Calculated properties

formula; symmetry; theory; interstitial electron count per f.u.
Rb6ReP4; #186; r2SCAN+rVV10; 0.09